Q: What does r2SCAN meta-GGA give for Ba2Ag2CoO2Se2 in I4/mmm (remark: doubtful: it relaxed to a cell whose proportions differ from the given one's by over 8%)?
A: The lowest optical phonon at the zone centre (negative if imaginary) is 49.10 cm⁻¹.

Task: estimate the r2SCAN meta-GGA result for MnNb2Ru in Fm-3m.
Answer: lowest optical phonon at the zone centre (negative if imaginary) 183.4 cm⁻¹

Q: What does DFT (PBEsol) give for CSiSnZr in P3m1?
A: The lowest optical phonon at the zone centre (negative if imaginary) is 36.11 cm⁻¹.

Q: What does PET-OMat-S (machine-learned potential) give for Ir4Ni in R-3m?
A: The lowest optical phonon at the zone centre (negative if imaginary) is 65.79 cm⁻¹.

Q: What does rev-vdW-DF2 give for Sb4Se3 in R-3m (+2% uniaxial strain along [1-100], other dimensions held)?
A: The lowest optical phonon at the zone centre (negative if imaginary) is 27.41 cm⁻¹.

Task: estimate the SevenNet-0 (machine-learned potential) result for Ga5Rh4Ru in P4/mmm (fixed RuRh4Al5 cell).
Answer: lowest optical phonon at the zone centre (negative if imaginary) 49.29 cm⁻¹

Task: estimate the PET-OMat-S (machine-learned potential) result for CdHg4Se3Te2 in Imm2 (under biaxial strain of +1.6% in the (001) plane, other dimensions fixed).
Answer: lowest optical phonon at the zone centre (negative if imaginary) 22.13 cm⁻¹

Task: estimate the optB86b-vdW result for L12 AlNi3 (under uniaxial strain of +2% in the [001] direction).
Answer: lowest optical phonon at the zone centre (negative if imaginary) 197.6 cm⁻¹

Q: What does PET-MAD-S 1.6 (machine-learned potential) give for AsCuGeS in R3m?
A: The lowest optical phonon at the zone centre (negative if imaginary) is 63.48 cm⁻¹, the mean lattice thermal conductivity at 300 K is 9.977 W/(m K), the lattice thermal conductivity across the c axis at 300 K is 10.86 W/(m K), the lattice thermal conductivity along the c axis at 300 K is 8.205 W/(m K) and the mean lattice thermal conductivity at 300 K with a single isotope of each element is 10.11 W/(m K).

Q: What does DFT (PBEsol) give for Ta2TiNi in P4mm?
A: The lowest optical phonon at the zone centre (negative if imaginary) is 83.58 cm⁻¹.

Task: estimate the r2SCAN meta-GGA result for As2Co2Sr in I4/mmm.
Answer: lowest optical phonon at the zone centre (negative if imaginary) 112.2 cm⁻¹

Q: What does r2SCAN+D3(BJ) give for 1T-NbTe2 in P-3m1 (under uniaxial strain of -0.5% in the [1-100] direction)?
A: The lowest optical phonon at the zone centre (negative if imaginary) is 112.3 cm⁻¹.

Q: What does DFT (PBEsol) give for CuRu4Ti5 in P4/m?
A: The lowest optical phonon at the zone centre (negative if imaginary) is 106.9 cm⁻¹.

Task: estimate the rVV10 result for SSn2Te in R-3m (at 2 GPa).
Answer: lowest optical phonon at the zone centre (negative if imaginary) -29.16 cm⁻¹

Task: estimate the DFT-LDA result for BSe in P-3m1.
Answer: lowest optical phonon at the zone centre (negative if imaginary) 127.5 cm⁻¹

Q: What does SevenNet-l3i5 (machine-learned potential) give for MoCuAl2 in P4/mmm?
A: The lowest optical phonon at the zone centre (negative if imaginary) is 140.4 cm⁻¹.

Q: What does PET-MAD-S 1.6 (machine-learned potential) give for GeN2Sn in I-42d?
A: The lowest optical phonon at the zone centre (negative if imaginary) is -249.7 cm⁻¹.

Q: What does r2SCAN meta-GGA give for AgAlS4Sn in I-4 (fixed AgAlSnSe4 cell)?
A: The lowest optical phonon at the zone centre (negative if imaginary) is 50.50 cm⁻¹, the mean electronic relative permittivity is 5.287 and the long-wavelength refractive index (mean over directions) is 2.299.

Q: What does DFT (PBEsol) give for MgS2Zn in P-4m2?
A: The lowest optical phonon at the zone centre (negative if imaginary) is 95.95 cm⁻¹, the mean lattice thermal conductivity at 300 K is 16.25 W/(m K), the lattice thermal conductivity across the c axis at 300 K is 17.17 W/(m K), the lattice thermal conductivity along the c axis at 300 K is 14.40 W/(m K) and the mean lattice thermal conductivity at 300 K with a single isotope of each element is 16.94 W/(m K).

Q: What does r2SCAN meta-GGA give for Ca3MgO4 in P-43m?
A: The lowest optical phonon at the zone centre (negative if imaginary) is 163.8 cm⁻¹.

Task: estimate the SevenNet-0 (machine-learned potential) result for MgP2Rb4 in R-3m (fixed Rb4CdP2 cell).
Answer: lowest optical phonon at the zone centre (negative if imaginary) 38.85 cm⁻¹

Task: estimate the r2SCAN meta-GGA result for Li2NaO4V in I-42m.
Answer: lowest optical phonon at the zone centre (negative if imaginary) 134.5 cm⁻¹, mean electronic relative permittivity 3.035 and long-wavelength refractive index (mean over directions) 1.742

Task: estimate the DFT (PBEsol) result for wurtzite CdS in P63mc (-2% uniaxial strain along [0001]).
Answer: lowest optical phonon at the zone centre (negative if imaginary) 40.85 cm⁻¹

Q: What does HSE06 hybrid DFT give for AlCTa2 MAX phase in P6_3/mmc ((10-10) in-plane biaxial strain of -2.4%)?
A: The lowest optical phonon at the zone centre (negative if imaginary) is 71.34 cm⁻¹.

Q: What does DFT (PBEsol) give for anosovite-type N5Ta3 ((010) in-plane biaxial strain of +2.25%)?
A: The lowest optical phonon at the zone centre (negative if imaginary) is 78.86 cm⁻¹, the mean lattice thermal conductivity at 300 K is 8.720 W/(m K) and the mean lattice thermal conductivity at 300 K with a single isotope of each element is 8.721 W/(m K).

Task: estimate the DFT (PBEsol) result for Ti2MnRh2NiGa2 in P-4m2.
Answer: lowest optical phonon at the zone centre (negative if imaginary) 124.5 cm⁻¹

Q: What does DFT (PBEsol) give for AuGe3Sr in I4mm?
A: The lowest optical phonon at the zone centre (negative if imaginary) is 69.91 cm⁻¹, the resistivity from phonons at 300 K (in the basal plane) is 17.08 μΩ cm, the resistivity from phonons at 300 K (along c) is 91.23 μΩ cm, the electron-phonon coupling constant λ is 0.505 and the electrons' mean free path at 300 K is 8.494 nm.

Q: What does DFT (PBEsol) give for Nb2PtPd3 in Pmm2?
A: The lowest optical phonon at the zone centre (negative if imaginary) is 77.58 cm⁻¹, the electron-phonon coupling constant λ is 0.368 and the electrons' mean free path at 300 K is 7.991 nm.

Q: What does DFT (PBEsol) give for ZrNiCuAl in F-43m (+1.5% biaxial strain in the (001) plane)?
A: The lowest optical phonon at the zone centre (negative if imaginary) is 117.2 cm⁻¹.

Q: What does DFT-LDA give for LiPbSb in F-43m?
A: The lowest optical phonon at the zone centre (negative if imaginary) is 108.5 cm⁻¹.

Task: estimate the SevenNet-l3i5 (machine-learned potential) result for Au2TiZn in P4/mmm (fixed TiAu2Al cell) (remark: doubtful: it relaxed to a cell whose proportions differ from the given one's by over 8%).
Answer: lowest optical phonon at the zone centre (negative if imaginary) 47.49 cm⁻¹

Q: What does MACE-MPA-0 (machine-learned potential) give for AsB3N2 in P3m1?
A: The lowest optical phonon at the zone centre (negative if imaginary) is 198.8 cm⁻¹.